| crystal | symmetry | theory | result |
|---|---|---|---|
| Cd2HgS3 | Cmc21, #36 | r2SCAN+rVV10 | average phonon frequency of the Hg atoms 57 1/cm; average phonon frequency of the Cd atoms 99 1/cm; average phonon frequency of the S atoms 247 1/cm |
| CoMnSe2 | P-4m2, #115 | r2SCAN+rVV10 | average phonon frequency of the Co atoms 151 1/cm; average phonon frequency of the Mn atoms 183 1/cm; average phonon frequency of the Se atoms 138 1/cm |
| AsCuIn2Te2 | I-4m2, #119 | r2SCAN+rVV10 | DOS-weighted average phonon frequency ω_av 127 1/cm; T_D derived from the average phonon frequency 244 K; maximum phonon gap width Δω_max 12 1/cm; E_ZPE 23.7 meV/atom; heat capacity per unit mass at constant volume and 298 K 0.231 kJ/(kg K) |
| FInO3Se | P-1, #2 | r2SCAN | average phonon frequency of the In atoms 170 1/cm; average phonon frequency of the Se atoms 257 1/cm; average phonon frequency of the O atoms 437 1/cm; average phonon frequency of the F atoms 258 1/cm |
| Cs2F6Tc | P-3m1, #164 | r2SCAN | average phonon frequency of the Cs atoms 64 1/cm; average phonon frequency of the Tc atoms 261 1/cm; average phonon frequency of the F atoms 279 1/cm |
| Cu2Nb8O21 | C2/m, #12 | r2SCAN | average phonon frequency of the Cu atoms 108 1/cm; average phonon frequency of the Nb atoms 252 1/cm; average phonon frequency of the O atoms 453 1/cm |
| LiDyP4O12 (lithium dysprosium tetraphosphate) | C2/c, #15 | r2SCAN | average phonon frequency of the Li atoms 391 1/cm; average phonon frequency of the Dy atoms 129 1/cm; average phonon frequency of the P atoms 646 1/cm; average phonon frequency of the O atoms 537 1/cm |
| monoclinic potassium gadolinium tungstate | - | r2SCAN | average phonon frequency of the K atoms 117 1/cm; average phonon frequency of the Gd atoms 135 1/cm; average phonon frequency of the W atoms 202 1/cm; average phonon frequency of the O atoms 461 1/cm |